DFT results

Calculations on Zr4NiP (P4/mcc, #124) with r²SCAN yield a permittivity at 633 nm (ε1) of -1.3 and a permittivity at 633 nm (ε2) of 23.